Computed values

Cs4I3Br [Im-3m]
functional: DFT (PBE)
mean electron mass: 0.29 m_e

Th2SiO6 [#5]
functional: r²SCAN+rVV10
remark: without LO-TO splitting
top optical phonon: 1018 cm-1

V2SbTe [Pmm2]
functional: DFT (PBEsol)
net moment: 0.00 μB/atom

EuYON [#129]
functional: DFT (r2SCAN)
density: 7.36 g/cm³
energy above competing phases: 15 meV/atom
cohesive energy: 5.96 eV/atom
states at Fermi level: 0.42 per eV per atom

LiPdCrF6 [#163]
functional: r²SCAN+U
volume: 11.4 Å³/atom

AlBN2 [#115]
functional: DFT (r2SCAN)
mean electron mass: 0.42 m_e

TeOBr2Cl2 [#1]
functional: r²SCAN with spin-orbit coupling
Rashba coefficient of the conduction edge in r2SCAN: 0.48 eV Å
share of the conduction edge's spins on one axis in r2SCAN: 90 %
overall share of the conduction edge's spins on one axis in r2SCAN: 90 %
valley splitting of the valence edge in r2SCAN: 0.000 meV

GdTeI6 [#1]
functional: DFT (r2SCAN)
volume: 46.7 Å³/atom